AuCd2AlSe4 [I-42m] | GGA-PBEsol | lowest zone-centre optic mode frequency (negative when imaginary): 11.24 cm⁻¹
TiPtSr<sub>2</sub>O<sub>6</sub> [P2<sub>1</sub>/c], substitutional sodium impurity at the strontium site | r²SCAN, against HSE06's band edges | acceptor transition level of the dopant relative to the valence-band maximum: 0.28 eV | depth ΔE of the deepest defect level from the closer of E<sub>c</sub> and E<sub>v</sub>: 0.28 eV